C10H4F2O2S (Pnma, no. 62); optPBE-vdW; volume of the conventional unit cell (Z = 4) 861.1 Å³
YNbO4 (P2/c, no. 13); GGA-PBEsol; volume of the conventional unit cell (12 atoms) 144.2 Å³
L12 TiRh3; r2SCAN+D4; volume of the conventional unit cell 55.28 Å³; number of formula units Z 1
LaLuSc2Te6 (Cmc2_1, no. 36); HSE06 hybrid DFT; volume of the conventional unit cell (Z = 4) 1384 Å³
V5S8 (C2/m, no. 12); r2SCAN meta-GGA; volume of the conventional unit cell (Z = 2) 451.9 Å³
K2ZnPbO4 (P2/m); GGA-PBEsol; volume of the conventional unit cell (8 atoms) 113.1 Å³
CaMg15Ta8N24 (P1); r2SCANh; volume of the conventional unit cell 638.4 Å³; number of formula units Z 1
CaRuGe (P4/nmm); r2SCAN meta-GGA; volume of the conventional unit cell 123.7 Å³; number of formula units Z 2; volume per atom 20.61 Å³
hexagonal GaTe (P63/mmc); PBE+D3(BJ); volume of the conventional unit cell (Z = 4) 239.3 Å³
InGaBAs3 (P3m1, no. 156); GGA-PBE; volume of the conventional unit cell (Z = 1) 133.6 Å³
BaAu2ZnIn (I-4m2, no. 119); r2SCAN meta-GGA; volume of the conventional unit cell 246.9 Å³; number of formula units Z 2; volume per atom 24.69 Å³
SbFeO3 (R3m); DFT-LDA; volume of the conventional unit cell (hexagonal axes, 15 atoms) 168.0 Å³